{"compound": "CoBiS", "space_group": "Pmn21", "method": "DFT-PBEsol", "mean density of states in a window of roughly ±0.2 eV centred on EF [states/eV per atom]": 0.452, "Voigt–Reuss–Hill shear modulus [GPa]": 64.04, "Young's modulus (Voigt–Reuss–Hill average) [GPa]": 162.6, "ν_VRH": 0.270, "longitudinal sound speed in the polycrystalline material [km/s]": 4.640, "isotropic aggregate VS [km/s]": 2.607}
{"compound": "CdTe", "system": "B migration by the interstitial mechanism, zinc-blende, charge +1", "method": "DFT-HSE06", "remark": "this method missed its lab check", "migration barrier in all three dimensions [eV]": 0.83}
{"compound": "La2RhPd3Al4", "space_group": "P-4m2, no. 115", "method": "DFT-r2SCAN", "bare conduction-electron plasma energy Ep [eV]": 4.00, "lowest unscreened intraband plasma energy over electric-field directions [eV]": 2.69, "energy of the lowest-lying plasmon [eV]": 12.81, "Q_LSP (−ε′/ε″) at 633 nm": 0.40, "solar absorptance of an opaque sample [%]": 36, "T_vis of a 10 nm film [%]": 33}
{"compound": "La3FeO", "space_group": "Pm-3m, no. 221", "method": "DFT-PBEsol", "mean density of states in a window of roughly ±0.4 eV centred on EF [states/eV per atom]": 1.319, "spin polarization P close to the Fermi level [%]": -24.37, "highest Γ-point phonon frequency of the simulation cell [cm^-1]": 384.7, "highest spin magnetic moment among all atomic sites [μB]": 3.065}
{"compound": "ZrSi2O6", "space_group": "C2/c, no. 15", "system": "300 K", "method": "DFT-r2SCAN", "cubic force at classical thermal amplitudes (% of harmonic)": 12, "percentage contribution of four-phonon processes to the scattering of heat-carrying phonons": 13, "Wigner coherence term as a percentage of total κL": 4}
{"compound": "Ca2CeBr6", "space_group": "C2/m, no. 12", "method": "r²SCAN+rVV10", "dNN(Ca–Br) [Å]": 2.87, "dNN(Ce–Br) [Å]": 3.05}
{"compound": "Pb5SSe3Te", "space_group": "I4mm, no. 107", "system": "[001] axis strained by -2.25%, remaining dimensions unchanged", "method": "DFT-r2SCAN", "E_strain [meV per atom]": 3.076, "uniaxial normal stress (compression negative) [GPa]": -1.584}
{"compound": "Mg2ZrTa3N6", "space_group": "C2/m", "method": "DFT-r2SCAN", "volume-normalized absorption cross section of a small nanosphere in water (400–700 nm) [μm²/μm³]": 27, "volume-normalized absorption cross section of a small nanosphere in water (700–1350 nm) [μm²/μm³]": 6.0}
{"compound": "BaZn5", "space_group": "Cmcm, no. 63", "method": "DFT-r2SCAN", "L* (CIELAB colour)": 82, "CIELAB red-green coordinate a*": -2, "colour coordinate b*": 0.00, "C* value in CIELAB color space": 2}
{"compound": "MoTe2", "space_group": "P-6m2", "method": "r²SCAN+rVV10", "exfoliation energy per unit area [meV/Å²]": 13.7, "energy cost per atom of exfoliating a layer [meV per atom]": 50, "E_exf (lower-energy stacking) [meV/Å²]": 22.1, "monolayer ionization energy [eV]": 5.07}
{"compound": "C18H9N5", "space_group": "P-1", "method": "r²SCAN+rVV10", "dNN(H–N) [Å]": 1.01, "dNN(C–H) [Å]": 1.08, "dNN(C–N) [Å]": 1.16, "minimum C–C interatomic distance [Å]": 1.38}
{"compound": "AgTa3O8", "space_group": "Ibam", "system": "at 300 K", "method": "DFT-r2SCAN", "a-axis lattice thermal conductivity [W m-1 K-1]": 3.5, "b-axis lattice thermal conductivity [W m-1 K-1]": 2.7, "phonon thermal conductivity parallel to c [W m-1 K-1]": 2.8}